First-principles data

With r²SCAN, we obtain for Au₂Pb₃ [P6₃/mmc, No. 194] (-0.5% biaxial strain parallel to (0001)) a lattice constant a of 4.731 Å, a lattice constant c of 13.95 Å, a density of 12.47 g/cm³, a mean distance to the nearest neighbour of 2.934 Å, a shortest distance from Au to its first shell of neighbours of 2.873 Å and a longest distance from Au to its first shell of neighbours of 3.086 Å.